Calculated properties

Task: estimate the DFT-r2SCAN result for Zn₂MnSe₃ (Cc).
Answer: average self-force constant of Zn 95 N/m, average self-force constant of Mn 105 N/m and average self-force constant of Se 131 N/m